At the r2SCAN+U level, trititanium pentoxide (Ti3O5) in Cmc21 shows a θCW of 11 K.